ordered Hf<sub>0.5</sub>Zr<sub>0.5</sub>Ge<sub>2</sub> (#38)
functional: r²SCAN
interband ε2 (3 eV): 21
interband ε2 (5 eV): 14

AuNpN (P4/nmm)
functional: r²SCAN
interband ε2 (0.5 eV): 25
interband ε2 (0.75 eV): 18
interband ε2 (1 eV): 20
interband ε2 (1.25 eV): 20
interband ε2 (1.5 eV): 18
interband ε2 (2 eV): 17

PrTi<sub>2</sub>Al<sub>20</sub> (#227)
functional: r²SCAN
interband ε2 (0.5 eV): 123
interband ε2 (0.75 eV): 152
interband ε2 (1 eV): 107
interband ε2 (1.25 eV): 69
interband ε2 (1.5 eV): 45
interband ε2 (2 eV): 27

Pd3CuZn2 (P4/mmm)
functional: r²SCAN
interband ε2 (0.5 eV): 33
interband ε2 (0.75 eV): 23
interband ε2 (1 eV): 20
interband ε2 (1.25 eV): 19
interband ε2 (1.5 eV): 19
interband ε2 (2 eV): 14

Ag<sub>2</sub>ZnSnTe<sub>4</sub> (#121)
functional: r²SCAN+rVV10
interband ε2 (0.5 eV): 3.2
interband ε2 (0.75 eV): 4.1
interband ε2 (1 eV): 6.4
interband ε2 (1.25 eV): 4.6
interband ε2 (1.5 eV): 5.1
interband ε2 (2 eV): 4.0

Zr<sub>9</sub>Mo<sub>4</sub>Ir (#194)
functional: r²SCAN
interband ε2 (3 eV): 19
interband ε2 (5 eV): 10

La<sub>8</sub>CoNi<sub>2</sub>Ir (#10)
functional: r²SCAN
interband ε2 (0.5 eV): 48
interband ε2 (0.75 eV): 42
interband ε2 (1 eV): 38
interband ε2 (1.25 eV): 31
interband ε2 (1.5 eV): 24
interband ε2 (2 eV): 17

Nb2V3W2 (C2/m)
functional: r²SCAN
interband ε2 (3 eV): 18
interband ε2 (5 eV): 17